DFT results

strontium pyroborate (space group P2_1/c, no. 14) was studied in DFT (r2SCAN), where its maximum phonon wavenumber equals 1492 cm-1, its highest zone-center longitudinal optical phonon frequency equals 1492 cm-1, its average phonon frequency equals 493 cm-1, its Debye temperature from the first moment of the phonon density of states equals 947 K, its maximum phonon gap width Δω_max equals 213 cm-1 and its zero-point energy equals 91.8 meV atom⁻¹.
B1 calcia ([110], [001] shear strain component = +1.8%) was studied in r²SCAN+D4, where its lowest optical-branch frequency at the BZ center (negative for an imaginary mode) equals 286.5 cm-1, its average high-frequency dielectric constant equals 3.527 and its direction-averaged n(0) equals 1.878. Experimentally, unstrained CaO (lime, Fm-3m) has a refractive index of 1.838 (at 589 nm). Experimentally, unstrained CaO (rock-salt, Fm-3m) has an electronic permittivity of 3.3.